{"formula": "Zr5Sn3Se", "sg": "P63/mcm", "xc": "DFT-r2SCAN", "max. phonon frequency [cm⁻¹]": 278, "mean phonon frequency [cm⁻¹]": 151, "Debye temperature from the mean phonon frequency [K]": 290, "maximum phonon gap [cm⁻¹]": 0, "E_ZPE [meV per atom]": 28.1, "mass-specific isochoric heat capacity at 298 K [J/g·K]": 0.240}